Simulation summary

formula  space group  theory  L* value  a* (CIELAB colour)  CIELAB yellow-blue coordinate b*  C* (CIELAB color)
RhPtAs  F-43m, #216  r2SCAN meta-GGA  76  7  9  12
SrMg2In9  P4/mmm, #123  r2SCAN meta-GGA  94  0.00  2  2
La4RhIrSe2  P2/m, #10  r2SCAN+rVV10  67  3  -5  6
Y2Rh5B2Sb  P4/mbm  r2SCAN meta-GGA  74  0.00  0.00  0.00
Ni2RuIrAl4  R-3m, #166  r2SCAN meta-GGA  75  0.00  8  8
Ta2RuPt6  C2/m, #12  r2SCAN meta-GGA  80  2  0.00  2
Ni2PtSn  Fm-3m, #225  r2SCAN meta-GGA  79  -1  16  16
MgAu6In  Amm2, #38  r2SCAN meta-GGA  86  8  10  12